Computed values

1. Sr3MnTc2O8 (Pmc21, no. 26): r2SCAN+U unit cell volume 375.5 Å³, number of atoms in the cell 28
2. Nb4MoN5 (Amm2): vdW-DF-cx unit cell volume 212.0 Å³, number of formula units Z 2
3. Cs3TmSb2 (Ibam, no. 72): r2SCAN meta-GGA unit cell volume (24 atoms) 1207 Å³
4. MoNiSi (P21/m, no. 11): r2SCAN meta-GGA unit cell volume (18 atoms) 226.4 Å³
5. Al(SCN)S (P21/m): DFT-LDA unit cell volume (Z = 2) 164.5 Å³
6. Ta3N2 (P-31m): r2SCAN meta-GGA unit cell volume (80 atoms) 976.0 Å³, volume per atom 12.20 Å³
7. Cs3NbO8 (I-42m, no. 121): GGA-PBE unit cell volume (24 atoms) 482.3 Å³, volume per atom 20.10 Å³
8. Ge5Si3 (P-43m): GFN1-xTB (tight binding) unit cell volume (8 atoms) 187.4 Å³
9. Ti3Cu (Pm-3n, no. 223): HISS+SOC unit cell volume (Z = 2) 122.5 Å³
10. WSeS (tungsten sulfoselenide) (P-3m1, no. 164): r2SCAN+D4 unit cell volume 233.6 Å³, number of atoms in the cell 12, volume per atom 19.47 Å³
11. SrMg6Al2 (P4/mmm, no. 123): MACE-MPA-0 (machine-learned potential) unit cell volume (Z = 1) 218.5 Å³
12. RuCo2CuNiAl5 (Amm2, no. 38): MACE-MPA-0 (machine-learned potential) unit cell volume (20 atoms) 248.3 Å³, volume per atom 12.41 Å³
13. Ti5GaAl4 (P4/mmm): r2SCAN meta-GGA unit cell volume 159.4 Å³, number of formula units Z 1
14. SrCuInSe3 (P21/m, no. 11): GGA-PBEsol unit cell volume 287.2 Å³, number of formula units Z 2, volume per atom 23.94 Å³
15. Na2Cu2ZrS4 (C2/m, no. 12): GGA-PBEsol unit cell volume (18 atoms) 323.1 Å³
16. BiP2O6F (P21): r2SCAN+rVV10 unit cell volume (Z = 2) 285.8 Å³
17. Na2Sr6BiSbO12 (R-3, no. 148): PBE+D4 unit cell volume (hexagonal axes, 66 atoms) 998.4 Å³
18. ordered V2Al0.75Ga0.25 (Immm, no. 71): r2SCAN meta-GGA unit cell volume 334.9 Å³, number of atoms in the cell 24
19. MnZnF4 (P1, no. 1): PET-OMat-S (machine-learned potential) (remark: not the ground state) unit cell volume (24 atoms) 306.3 Å³, volume per atom 12.76 Å³
20. NiAu3 (P63/mmc, no. 194): EAM (force field) unit cell volume (Z = 2) 124.9 Å³
21. MgHPO3·H2O (Pmn21, no. 31): GGA-PBE unit cell volume (18 atoms) 216.0 Å³, volume per atom 12.00 Å³
22. PdPb2 (I4/mcm, no. 140): r2SCANh unit cell volume 280.9 Å³, number of formula units Z 4
23. Mn5PtNi4 (P4/mmm): r2SCAN meta-GGA unit cell volume (10 atoms) 129.4 Å³
24. SnHgS2 (P4/mmm, no. 123): GGA-PBEsol unit cell volume 87.21 Å³, number of atoms in the cell 4
25. NaPr2Cl6 (P42/m, no. 84): r2SCAN+U unit cell volume (18 atoms) 446.9 Å³
26. Fe3CoPtNi7 (Pmmm, no. 47): HSE06 hybrid DFT unit cell volume (12 atoms) 140.8 Å³, volume per atom 11.74 Å³
27. layered hexagonal scandium mononitride: BLYP unit cell volume 55.93 Å³, number of atoms in the cell 4
28. CdGe4As2 (I41/amd): r2SCAN meta-GGA unit cell volume 682.9 Å³, number of formula units Z 4
29. In2NAs (R3m, no. 160): vdW-DF3-opt1 unit cell volume (hexagonal axes, 12 atoms) 257.6 Å³
30. ZnWSe4 (C2/c, no. 15): r2SCAN+rVV10 unit cell volume 598.5 Å³, number of atoms in the cell 24
31. SrTaSbO6 (P-6c2, no. 188): r2SCAN meta-GGA unit cell volume (Z = 2) 263.3 Å³
32. RbAuF6 (R-3, no. 148): r2SCAN meta-GGA unit cell volume (hexagonal axes) 375.4 Å³, number of atoms in the cell 24